Calculated properties

HSEsol gives Al2 Co1 Pt1 (P2_1, No. 4) a cell volume of 106.5 Å³ and a number of formula units Z of 2. r2SCAN gives Ni2 Pd1 Ta1 (Pmmn, No. 59) a volume of the conventional unit cell of 314.9 Å³, a number of formula units Z of 6 and a volume per atom of 13.12 Å³.